Simulation summary

silicon dioxide (space group Fdd2, no. 43)
functional: DFT (r2SCAN)
magnetic moment per formula unit: 0.00 μB

Pb5MnS6 (space group C2/m, no. 12)
functional: r2SCAN+rVV10
magnetic moment per formula unit: 0.00 μB

K4Na2(O2)3 (space group Pbca, no. 61)
functional: HSE06+D3
magnetic moment per formula unit: 0.00 μB

Mg2TiNi2 (space group I4/mmm, no. 139)
functional: DFT (r2SCAN)
magnetic moment per formula unit: 0.00 μB

Mo4O11F (space group Pc, no. 7)
functional: r2SCAN+U
magnetic moment per formula unit: 0.00 μB

Sr4MgRe2O12 (space group P-1, no. 2)
functional: DFT (r2SCAN)
magnetic moment per formula unit: 0.00 μB

beta-pentalithium aluminate
functional: DFT (PBE)
magnetic moment per formula unit: 0.00 μB

YFe2GeSi (space group I4mm, no. 107)
functional: hybrid DFT (HSE06)
remark: doubtful: the run may have ended in a false, metastable or unconverged electronic or spin state
magnetic moment per formula unit: 2.53 μB

LuAg3Hg2 (space group P-62m, no. 189)
functional: DFT (r2SCAN)
magnetic moment per formula unit: 0.00 μB

Sr3MnSnO7 (space group I4mm, no. 107)
functional: DFT (PBEsol)
remark: not the ground state
magnetic moment per formula unit: 3.0 μB

SrCaY8Th2C15 (space group P2/m, no. 10)
functional: DFT (PBEsol)
magnetic moment per formula unit: 0.00 μB

TlTeBrCl6 (space group P3m1)
functional: r2SCAN+rVV10
magnetic moment per formula unit: 0.00 μB

UCuP2 (space group P4/nmm, no. 129)
functional: HISS
remark: another spin order may be lower
magnetic moment per formula unit: 2.05 μB

gallium(II) selenide (space group C2/m, no. 12)
functional: vdW-DF-cx
magnetic moment per formula unit: 0.00 μB

CsNb12C6O6 (space group P-31m)
functional: DFT (r2SCAN)
magnetic moment per formula unit: 0.00 μB

YSb3Te7Se2 (space group C222_1, no. 20)
functional: DFT (r2SCAN)
magnetic moment per formula unit: 0.00 μB

BaLaAlO4 (space group P2_12_12_1, no. 19)
functional: hybrid DFT (HSE06)
magnetic moment per formula unit: 0.00 μB

HgBeSe2 (space group R3m, no. 160)
functional: r2SCAN+rVV10
magnetic moment per formula unit: 0.00 μB

KTi2OS2 (space group P4/mmm, no. 123)
functional: DFT (r2SCAN)
magnetic moment per formula unit: 0.00 μB

ZrIr (space group Pm-3m, no. 221)
functional: DFT (r2SCAN)
magnetic moment per formula unit: 0.00 μB

Na3V3O6(BO3)2 (space group Cc, no. 9)
functional: DFT (r2SCAN)
magnetic moment per formula unit: 0.00 μB

MnPt5 (space group Amm2, no. 38)
functional: DFT (r2SCAN)
remark: doubtful: a missing or small moment may come from starting with too little spin, or none
magnetic moment per formula unit: 0.00 μB

GeSi2O6 (space group C2, no. 5)
functional: DFT (r2SCAN)
magnetic moment per formula unit: 0.00 μB

hydrated lime-II
functional: r2SCAN+rVV10
magnetic moment per formula unit: 0.00 μB

FeCo5Ga2 (space group P4/mmm, no. 123)
functional: DFT (r2SCAN)
magnetic moment per formula unit: 10.81 μB

Ca4CdCuO6 (space group C2/m, no. 12)
functional: HSE03
remark: another spin order may be lower
magnetic moment per formula unit: 1.00 μB

pyrochlore Y2Mn2O7
functional: hybrid DFT (HSE06)
magnetic moment per formula unit: 6.00 μB

MnFeGa (space group P3m1, no. 156)
functional: DFT (r2SCAN)
magnetic moment per formula unit: 6.0 μB

MoMnP (space group Pnma, no. 62)
functional: DFT (r2SCAN)
magnetic moment per formula unit: 0.00 μB

Sc2CuSe (space group Cmcm)
functional: DFT (r2SCAN)
magnetic moment per formula unit: 0.00 μB

CsPb7 (space group R-3m, no. 166)
functional: DFT (PBEsol)
magnetic moment per formula unit: 0.00 μB

Lu3Mn2Si3 (space group Cmcm, no. 63)
functional: DFT (r2SCAN)
magnetic moment per formula unit: 0.00 μB